Calculated properties

With r²SCAN, we obtain for tetragonal Ge₂RhSrZn in I4̄m2 a reflectance at 450 nm of 47 %, a reflectance at 550 nm of 39 %, a reflectance at 633 nm of 32 % and a reflectance at 650 nm of 31 %.

Calculations on tetragonal CoPtW₂ in I4/mmm with r²SCAN yield a reflectance at 450 nm of 57 %, a reflectance at 550 nm of 57 %, a reflectance at 633 nm of 62 % and a reflectance at 650 nm of 63 %.

With r²SCAN, we obtain for hexagonal AlAsC₂Nb₄ in P6̄m2 a reflectance at 450 nm of 52 %, a reflectance at 550 nm of 49 %, a reflectance at 633 nm of 50 % and a reflectance at 650 nm of 50 %.

Calculations on Ti3TaRu4 in I4/mmm with r²SCAN yield a reflectance at 450 nm of 63 %, a reflectance at 550 nm of 57 %, a reflectance at 633 nm of 56 % and a reflectance at 650 nm of 55 %.

Calculations on tetragonal Rh₅SbY₂Zn₂ in P4/mbm with r²SCAN yield a reflectance at 450 nm of 46 %, a reflectance at 550 nm of 54 %, a reflectance at 633 nm of 59 % and a reflectance at 650 nm of 59 %.

Calculations on rhombohedral BLa₂Pd₆Si in R3̄m with r²SCAN yield a reflectance at 450 nm of 43 %, a reflectance at 550 nm of 50 %, a reflectance at 633 nm of 47 % and a reflectance at 650 nm of 47 %.

Calculations on orthorhombic Mo₂N in Pbcn with r²SCAN yield a reflectance at 450 nm of 54 %, a reflectance at 550 nm of 56 %, a reflectance at 633 nm of 60 % and a reflectance at 650 nm of 61 %.

With r²SCAN, we obtain for rhombohedral CsHgPd₂ in R3̄m a reflectance at 450 nm of 42 %, a reflectance at 550 nm of 42 %, a reflectance at 633 nm of 43 % and a reflectance at 650 nm of 43 %.

Calculations on hexagonal CSi₃Sm₅ in P6₃/mcm with r²SCAN yield a reflectance at 450 nm of 44 %, a reflectance at 550 nm of 45 %, a reflectance at 633 nm of 44 % and a reflectance at 650 nm of 43 %.

With r²SCAN, we obtain for tetragonal Au₃Ba₂CaSn₄ in P4̄m2 a reflectance at 450 nm of 47 %, a reflectance at 550 nm of 49 %, a reflectance at 633 nm of 53 % and a reflectance at 650 nm of 53 %.

With r²SCAN, we obtain for monoclinic As₂GeSc₄Se in P2/m a reflectance at 450 nm of 40 %, a reflectance at 550 nm of 41 %, a reflectance at 633 nm of 41 % and a reflectance at 650 nm of 41 %.

Calculations on orthorhombic Sb₂Si₂Ti₅ in Cmce with r²SCAN yield a reflectance at 450 nm of 44 %, a reflectance at 550 nm of 43 %, a reflectance at 633 nm of 46 % and a reflectance at 650 nm of 47 %.

Calculations on monoclinic PSbSc₄Se₂ in P2/m with r²SCAN yield a reflectance at 450 nm of 32 %, a reflectance at 550 nm of 33 %, a reflectance at 633 nm of 32 % and a reflectance at 650 nm of 32 %.

Calculations on cubic CuPdZn₂ in Fm3̄m with r²SCAN yield a reflectance at 450 nm of 44 %, a reflectance at 550 nm of 83 %, a reflectance at 633 nm of 95 % and a reflectance at 650 nm of 95 %.

With r²SCAN, we obtain for orthorhombic AuMg₄Sn₂ in Cmmm a reflectance at 450 nm of 68 %, a reflectance at 550 nm of 64 %, a reflectance at 633 nm of 60 % and a reflectance at 650 nm of 59 %.

With r²SCAN+rVV10, we obtain for trigonal Cu₂KSb₂Y in P3̄m1 a reflectance at 450 nm of 40 %, a reflectance at 550 nm of 40 %, a reflectance at 633 nm of 45 % and a reflectance at 650 nm of 45 %.